Calculated properties

formula & space group & functional & total magnetic moment [μB/formula unit] \\
\hline
Ce3InN & Pm-3m & DFT-PBE & 2.41 \\